Calculated properties

When rhombohedral ordered In$_{0.4}$Ga$_{0.6}$P in R3m, #160 is calculated with GGA-PBEsol, the unit cell volume (hexagonal axes) is 666.0 Å³ and the number of atoms in the cell is 30.
When trigonal Cu$_2$FeSSe$_2$ in P3m1, #156 is calculated with GGA-PBEsol, the unit cell volume (12 atoms) is 210.4 Å³.
We ran LDA on monoclinic In$_5$N$_2$AsSb$_2$ in Cm, #8 and found that its unit cell volume is 474.3 Å³ and its number of formula units Z is 2.
When tetragonal NaLiH$_2$ in P4/mmm, #123 is calculated with r2SCAN+D3(BJ)-ATM, the unit cell volume is 43.69 Å³ and the number of formula units Z is 1.
We ran GGA-PBEsol on cubic LiCaSn$_2$ in F$\bar{4}$3m, #216 and found that its unit cell volume (16 atoms) is 405.7 Å³.
We ran GFN1-xTB (tight binding) on cubic Sn$_3$Si$_5$ in P$\bar{4}$3m, #215 and found that its unit cell volume is 204.7 Å³, its number of formula units Z is 1 and its volume per atom is 25.58 Å³.
We ran r²SCAN on tetragonal Ag$_4$Cu$_3$AuSb$_4$ in I$\bar{4}$2m, #121 and found that its unit cell volume is 467.6 Å³ and its number of atoms in the cell is 24.
When NaCuMnSe2 in Cm is calculated with GGA-PBEsol, the unit cell volume is 199.4 Å³ and the number of formula units Z is 2.